Simulation summary

At the r2SCAN+rVV10 level, AuBaBi (No. 194) shows a unit-cell volume (Z = 2) of 193.4 Å³.
At the PBEsol level, CdHg3Zn2Te6 (P1) shows a unit-cell volume (12 atoms) of 384.4 Å³.
According to MACE-MPA-0 (machine-learned potential), InGaAl2O6 (Cm) has a unit-cell volume of 223.4 Å³ and a number of atoms in the cell of 20.
At the vdW-DF2 level, MoTe4W (No. 51) shows a unit-cell volume (12 atoms) of 363.8 Å³.
At the r2SCAN+rVV10 level, RbSb2Sn2 (No. 166) shows a unit-cell volume (hexagonal axes, 15 atoms) of 516.6 Å³.
At the PBE+D3(BJ) level, SSe3TiV (No. 6) shows a unit-cell volume (Z = 1) of 114.1 Å³.
According to PET-MAD-S 1.6 (machine-learned potential), MoW2 (No. 67) has a unit-cell volume (Z = 4) of 190.9 Å³ and a volume per atom of 15.91 Å³.
According to PBEsol, Hf2IrGe2 (P4/mbm) has a unit-cell volume (10 atoms) of 168.8 Å³.